Simulation summary

Calculations on ordered AgTe0.25Se0.75S (space group #1) (element: S) with r2SCAN, with a core hole yield a site-averaged sulfur 2p3/2 XPS binding energy calculated with a core hole of 162.32 eV and a span of 2p3/2 XPS binding energies over all sulfur sites of 3.11 eV.